Simulation summary

Calculations on BaRhSiN (space group P4/nmm, No. 129) with r²SCAN yield an imaginary part of the dielectric constant due to interband transitions at 3 eV of 8.1 and an imaginary part of the dielectric constant due to interband transitions at 5 eV of 3.8.